compound; symmetry; functional; remark; alloy formation enthalpy from the P4/nmm parent compounds TiMoN and TiNbN [meV/atom]
Ti4NbMo3N4; I4mm; PBEsol; doubtful: the cells may differ in a second way, such as a distortion that only some of them made, so their differences needn't come from the stated change; 25.12